Calculated properties

[LDA] GaPdLi2 in #216: unit-cell volume = 210.2 Å³, number of formula units Z = 4, volume per atom = 13.14 Å³
[TM] Y4SiPTe2 in #10: unit cell volume = 208.1 Å³, number of atoms in the cell = 8
[GGA-PBE] Heusler Ni2MnSb in #225: unit cell volume = 222.9 Å³, number of atoms in the cell = 16, volume per atom = 13.93 Å³
[r²SCAN] Os9W3Zr4 in #221: unit cell volume = 258.6 Å³, number of formula units Z = 1
[GGA-PBE] rock-salt indium nitride in #225: cell volume (Z = 4) = 104.4 Å³, volume per atom = 13.05 Å³
[RPBE] CoPt2Ni2Si4 in P3m1: unit cell volume (Z = 1) = 132.0 Å³
[GGA-PBEsol] RuZr2HfN4 in #187: cell volume = 89.52 Å³, number of formula units Z = 1
[GGA-PBE] fcc Ir in Fm-3m: volume of the unit cell = 57.86 Å³, number of atoms in the cell = 4
[BEEF-vdW] iron(III) sulfide in #148: unit cell volume (hexagonal axes) = 443.6 Å³, number of atoms in the cell = 30, volume per atom = 14.79 Å³
[GGA-PBE] SiGa in Fm-3m: unit-cell volume (8 atoms) = 146.1 Å³, volume per atom = 18.26 Å³
[PET-OMat-S+D3(BJ) (machine-learned potential)] face-centered cubic argon: volume of the unit cell (4 atoms) = 156.6 Å³, volume per atom = 39.15 Å³
[LDA] GaSiGe2 in #3: cell volume V = 68.20 Å³, number of atoms in the cell = 4
[optPBE-vdW] C14H4Br6N4 in #2: cell volume V (Z = 1) = 440.0 Å³, volume per atom = 15.72 Å³
[GGA-PBEsol] cobalt ditelluride in #58: volume of the unit cell = 125.7 Å³, number of atoms in the cell = 6
[r2SCAN+rVV10] MoYSbO6 in #113: conventional cell volume (Z = 2) = 255.1 Å³
[r²SCAN] TaSi6CGe6 in #8: volume of the unit cell (Z = 2) = 555.6 Å³
[r2SCAN+rVV10] Sc2HfN3 in C2/m: unit-cell volume (Z = 4) = 272.4 Å³
[r²SCAN] cherepanovite (rhodium monoarsenide): volume of the unit cell (8 atoms) = 125.0 Å³
[r²SCAN] Ag2Mg5Ca in #71: cell volume = 367.4 Å³, number of atoms in the cell = 16
[MACE-MPA-0 (machine-learned potential)] PbCdSeTe in #129: unit-cell volume (Z = 2) = 244.7 Å³, volume per atom = 30.59 Å³
[SevenNet-0 (machine-learned potential)] TiHfSiGeO8 in #44: cell volume (24 atoms) = 247.1 Å³
[GGA-PBE] cubic WNaO3: cell volume (Z = 1) = 60.06 Å³
[PET-OMat-S (machine-learned potential)] CdMgB2C2 in #25 (remark: doubtful: it relaxed to a cell whose proportions differ from the given one's by over 8%): volume of the unit cell = 73.49 Å³, number of formula units Z = 1
[LDA] SnCuO2 in #99: cell volume (4 atoms) = 58.23 Å³, volume per atom = 14.56 Å³
[HSE] RbK3C4O4 in Amm2: cell volume V = 416.7 Å³, number of formula units Z = 2, volume per atom = 17.36 Å³
[GGA-PBEsol] tantalum arsenide in #62: cell volume V (Z = 4) = 138.9 Å³
[r²SCAN] Ti2CaBaO6 in #123: conventional cell volume = 121.3 Å³, number of formula units Z = 1
[r²SCAN] SnSi3 in Fmm2: unit cell volume = 394.8 Å³, number of formula units Z = 4
[LDA] zirconium germanate in #115: volume of the conventional unit cell = 60.94 Å³, number of formula units Z = 1
[GGA-PBEsol] Si2N in #136: volume of the unit cell (Z = 2) = 116.7 Å³, volume per atom = 19.45 Å³
[PET-OMat-S (machine-learned potential)] CsK3Cl4 in R-3m: unit-cell volume (hexagonal axes) = 845.6 Å³, number of formula units Z = 3
[r2SCAN+rVV10] MoTa2Te6 in #12: unit cell volume = 485.8 Å³, number of atoms in the cell = 18